DFT-PBEsol run on Fe2As in P4/nmm, no. 129 (remark: other calculations of this phase find no net moment) finished: total spin moment = 3.15 μB/formula unit
DFT (r2SCAN) run on CaRb4O3 in Cc, no. 9 finished: total magnetization = 0.00 μB per formula unit
DFT (r2SCAN) run on In5Ni9Nb2Ti3 in C2, no. 5 finished: total magnetic moment per formula unit = 0.00 μB
r²SCAN+D4 run on Bi8Se in P-3m1, no. 164 finished: total magnetic moment = 0.00 μB per formula unit
hybrid DFT (HSE06) run on BiCaS2I in C2/m, no. 12 finished: magnetic moment = 0.00 μB per formula unit
DFT (r2SCAN) run on NbGa2O5 in P1, no. 1 finished: magnetic moment per formula unit = 0.00 μB
DFT (r2SCAN) run on HfAsTe in Immm finished: magnetic moment = 0.00 μB/formula unit
r²SCAN-L run on FeNaH3 in P63/mmc, no. 194 (remark: another spin order may be lower) finished: total spin moment = 1.75 μB per formula unit